Simulation summary

At the r2SCAN+SOC level, monoclinic BaAgVS4 in P21/m (remark: The undoped crystal's own electrons and holes change the coefficient by 10 μV/K or more up to 10¹⁸ per cm³ at 900 K, and the second set's often at heavier doping and lower temperature too. Those values hang on the gap, and on giving electrons and holes the same relaxation time. r2SCAN usually makes a gap too narrow) shows an undoped electrical conductivity over relaxation time along the best-conducting direction at 600 K of 0.00018 ×10¹⁸ per Ω m s, an undoped electrical conductivity over relaxation time along the best-conducting direction at 900 K of 0.012 ×10¹⁸ per Ω m s, an undoped conductivity-to-relaxation-time ratio in the second most conductive principal direction at 600 K of 0.00014 ×10¹⁸ per Ω m s, an undoped conductivity-to-relaxation-time ratio in the second most conductive principal direction at 900 K of 0.0093 ×10¹⁸ per Ω m s, a lowest principal conductivity over scattering time at 600 K without doping of 0.00010 ×10¹⁸ per Ω m s and a lowest principal conductivity over scattering time at 900 K without doping of 0.0066 ×10¹⁸ per Ω m s.
At the HSE06+SOC level, MgAuO2 in Cmmm shows an intrinsic a-axis conductivity normalised by the relaxation time τ at 300 K of 0.0045 ×10¹⁸ per Ω m s, an intrinsic a-axis conductivity normalised by the relaxation time τ at 600 K of 0.40 ×10¹⁸ per Ω m s, an intrinsic a-axis conductivity normalised by the relaxation time τ at 900 K of 2.0 ×10¹⁸ per Ω m s, an intrinsic electrical conductivity in the b direction divided by the relaxation time at 300 K of 0.0022 ×10¹⁸ per Ω m s, an intrinsic electrical conductivity in the b direction divided by the relaxation time at 600 K of 0.17 ×10¹⁸ per Ω m s and an intrinsic electrical conductivity in the b direction divided by the relaxation time at 900 K of 0.79 ×10¹⁸ per Ω m s.
At the r2SCAN+SOC level, monoclinic Sm4N2S3 in C2/m shows a ratio of electrical conductivity to relaxation time at 900 K without doping of 0.00053 ×10¹⁸ per Ω m s.
At the r2SCAN+SOC level, orthorhombic Y3Pd2Si3 in Cmcm (remark: The undoped crystal's own electrons and holes change the coefficient by 10 μV/K or more up to 10²¹ per cm³ at 300 K, up to 10²¹ at 600 K and up to 10²¹ at 900 K, and the second set's often at heavier doping and lower temperature too. Those values hang on the overlap, and on giving electrons and holes the same relaxation time. HSE06 gives these bands no gap) shows a ratio of electrical conductivity to relaxation time at 300 K without doping of 130 ×10¹⁸ per Ω m s, a ratio of electrical conductivity to relaxation time at 600 K without doping of 130 ×10¹⁸ per Ω m s and a ratio of electrical conductivity to relaxation time at 900 K without doping of 130 ×10¹⁸ per Ω m s.